compound; space group; theory; remark; result; observed
amorphous La–Hf–O–N (21.4 at.% La, 16.8 at.% Hf, 53.7 at.% O and 8 at.% N); -; r2SCAN+rVV10; a learned potential made the glass; material density 7.54 g/cm3; -
glassy As27Se47Te18S8; -; r2SCAN+rVV10; a learned potential made the glass; "material density 4.581 g/cm3; E 16.288 GPa; average atomic coordination 2.305; average nearest-neighbor bond length 2.465 angstrom; ΔE_f 0.011 eV per atom"; -
rhombohedral LaSiTe₃; R3̄; r2SCAN meta-GGA; -; "D_calc 4.81 g/cm3; energy above the convex hull of competing phases 74 meV atom⁻¹; cohesive energy 4.03 eV per atom"; -
orthorhombic HgCd₂SSe₂; Imm2; HSE06 hybrid DFT; -; "D_calc 6.096 g/cm3; nearest-neighbor distance averaged over all atoms 2.612 angstrom; a-axis lattice constant 4.295 angstrom; b 4.294 angstrom; c-axis lattice parameter 18.18 angstrom; average Hg-site bond length (4 nearest neighbors) 2.623 angstrom"; -
amorphous GeAsTeS (atomic ratio Ge:As:Te:S = 40:10:43:7); -; r2SCAN+rVV10; a learned potential made the glass; material density 5.17 g/cm3; -
monoclinic NiCo₅O₁₂; C2/m; r2SCAN+U+rVV10; -; "D_calc 5.12 g/cm3; energy above the convex hull of competing phases 193 meV atom⁻¹"; -
orthorhombic MgCd₃S₄; Pmn2₁; r2SCAN+rVV10; -; "D_calc 4.17 g/cm3; energy above the convex hull of competing phases 13 meV atom⁻¹; cohesive energy 3.27 eV per atom"; -
tetragonal ScGeSe; P4/nmm; r2SCAN meta-GGA; -; "D_calc 5.55 g/cm3; energy above the convex hull of competing phases 140 meV atom⁻¹; cohesive energy 4.65 eV per atom; density of states at the Fermi level 0.35 per eV per atom"; -
orthorhombic SrNiN; Pnma; r2SCAN meta-GGA; -; "D_calc 5.11 g/cm3; energy above the convex hull of competing phases -36 meV atom⁻¹; cohesive energy 4.40 eV per atom; density of states at the Fermi level 0.07 per eV per atom"; -
monoclinic Zr₁₅RhSi₁₆; C2; r2SCAN meta-GGA; -; "D_calc 5.71 g/cm3; energy above the convex hull of competing phases 62 meV atom⁻¹; cohesive energy 6.08 eV per atom; density of states at the Fermi level 0.37 per eV per atom"; -
defect stannite ZnIn₂Se₄; -; r2SCAN+rVV10; -; "D_calc 5.39 g/cm3; cohesive energy 3.28 eV per atom"; ZnIn2Se4 (defect chalcopyrite, I-4): density 5.44 g/cm³
monoclinic YNiO₃ perovskite; -; r2SCAN+U; -; "D_calc 6.13 g/cm3; energy above the convex hull of competing phases -18 meV atom⁻¹"; -